{"compound": "monoclinic VTe2", "space_group": "C2/m", "method": "r²SCAN+SOC", "MAE/V [MJ/m³]": 1.12, "magnetocrystalline energy [meV per magnetic atom]": 0.54, "magnetocrystalline anisotropy field μ₀H_A [T]": 13, "dimensionless magnetic hardness (κ)": 5.27, "theoretical limit of the magnetic energy product (BH)_max [kJ/m³]": 10, "total spin magnetisation (μ₀M_spin) [T]": 0.22}
{"compound": "trigonal Ba1 Cr1 O8 P2", "space_group": "P-3, trigonal", "method": "r²SCAN+SOC", "MAE/V [MJ/m³]": -0.25, "magnetocrystalline energy [meV per magnetic atom]": -0.24, "total spin magnetisation (μ₀M_spin) [T]": 0.15}
{"compound": "tetragonal Co2 Ir1 Rh1", "space_group": "I-4m2, tetragonal", "method": "r²SCAN+SOC", "MAE/V [MJ/m³]": -25.2, "magnetocrystalline energy [meV per magnetic atom]": -4.0, "total spin magnetisation (μ₀M_spin) [T]": 0.97}
{"compound": "orthorhombic Fe10 La1 Zr1", "space_group": "Pmmm, orthorhombic", "method": "r²SCAN+SOC", "MAE/V [MJ/m³]": 1.22, "magnetocrystalline energy [meV per magnetic atom]": 0.14, "magnetocrystalline anisotropy field μ₀H_A [T]": 2.0, "dimensionless magnetic hardness (κ)": 0.80, "theoretical limit of the magnetic energy product (BH)_max [kJ/m³]": 477, "total spin magnetisation (μ₀M_spin) [T]": 1.55}
{"compound": "K3Tl3MnBr8", "space_group": "R-3m", "method": "r²SCAN+SOC", "MAE/V [MJ/m³]": 0.0025, "magnetocrystalline energy [meV per magnetic atom]": 0.0087, "total spin magnetisation (μ₀M_spin) [T]": 0.11}
{"compound": "monoclinic Au1 Ga1 V1", "space_group": "C2/m, monoclinic", "method": "r²SCAN+SOC", "MAE/V [MJ/m³]": 1.35, "magnetocrystalline energy [meV per magnetic atom]": 0.40}
{"compound": "monoclinic Ge1 Rh1 V2", "space_group": "P2₁/m, monoclinic", "method": "r²SCAN+SOC", "MAE/V [MJ/m³]": 0.19, "magnetocrystalline energy [meV per magnetic atom]": 0.032, "total spin magnetisation (μ₀M_spin) [T]": 0.10}
{"compound": "monoclinic Mn1 Nb1 O6 Sr2", "space_group": "C2/m, monoclinic", "method": "r²SCAN+SOC", "MAE/V [MJ/m³]": 1.04, "magnetocrystalline energy [meV per magnetic atom]": 0.81}
{"compound": "tetragonal Au1 Pd1 V3", "space_group": "I4mm, tetragonal", "method": "r²SCAN+SOC", "MAE/V [MJ/m³]": 0.96, "magnetocrystalline energy [meV per magnetic atom]": 0.22}
{"compound": "RbRhTeO6", "space_group": "P312", "method": "r²SCAN+SOC", "MAE/V [MJ/m³]": -4.58, "magnetocrystalline energy [meV per magnetic atom]": -4.3}
{"compound": "cubic Cr1 Ga6 La2", "space_group": "Fm-3m, cubic", "method": "r²SCAN+SOC", "MAE/V [MJ/m³]": 0.089, "magnetocrystalline energy [meV per magnetic atom]": 0.10}
{"compound": "tetragonal Ba1 Bi2 Mn2", "space_group": "I4/mmm, tetragonal", "method": "r²SCAN+SOC", "MAE/V [MJ/m³]": 2.15, "magnetocrystalline energy [meV per magnetic atom]": 0.98}
{"compound": "YMnNiSi2", "space_group": "I-4m2", "method": "r²SCAN+SOC", "MAE/V [MJ/m³]": -0.50, "magnetocrystalline energy [meV per magnetic atom]": -0.25, "total spin magnetisation (μ₀M_spin) [T]": 0.58}